1L-PbI₂ contacted by TaS₂ was studied in r²SCAN+rVV10 with HSE06 band edges (remark: this method failed a lab check: a barrier's change between two contacts, against spectra), where its p-type barrier height equals 0.807 eV. HfVCAs (P6₃mc, hexagonal) was studied in DFT (r2SCAN), where its average Bader volume of Hf equals 12.2 Å³, its average Bader volume of V equals 9.1 Å³, its average Bader volume of C equals 12.9 Å³ and its average Bader volume of As equals 20.6 Å³. Within DFT (r2SCAN), HfV2Pd2 (Cmcm) is found to have a Hf–neighbour distance averaged over the 8 closest atoms of 2.695 Å. Within DFT-PBEsol, Fe₂BiSbO₈ (Immm, orthorhombic) (+2.4% uniaxial strain along [100], other dimensions held) (remark: doubtful: the gap is so narrow that the bands may be crossed or inverted) is found to have a calculated smallest direct gap of 0.204 eV. 4H-Ge (P63/mmc) was studied in DFT (r2SCAN), where its mean coefficient of linear thermal expansion at 100 K equals 2.9 10⁻⁶/K, its mean coefficient of linear thermal expansion at 200 K equals 5.7 10⁻⁶/K, its mean coefficient of linear thermal expansion at 300 K equals 6.5 10⁻⁶/K, its mean coefficient of linear thermal expansion at 400 K equals 6.9 10⁻⁶/K, its mean coefficient of linear thermal expansion at 500 K equals 7.1 10⁻⁶/K and its mean coefficient of linear thermal expansion at 700 K equals 7.2 10⁻⁶/K. In experiments on Ge (diamond, Fd-3m), the linear thermal expansion coefficient is 5.57 10⁻⁶/K. Within hybrid DFT (HSE06), Rb₄PbP₂Se₈ (Ibam, orthorhombic) is found to have a calculated direct band gap of 2.70 eV. Within hybrid DFT (HSE06), RbK5Bi2 (P3m1) is found to have a calculated bandgap energy of 0.48 eV. Within DFT (r2SCAN), BaPt₆Si₄ (P1, triclinic) is found to have an ω_p of 2.39 eV, an RMS Fermi velocity of 3.44 ×10⁵ m/s, a bulk resistivity × electron mean free path of 32.2 ×10⁻¹⁶ Ω m², an ω_p,min of 2.11 eV, a largest principal plasma frequency of 2.67 eV and a product of resistivity and electron mean free path along the most favourable axis of 26.6 ×10⁻¹⁶ Ω m².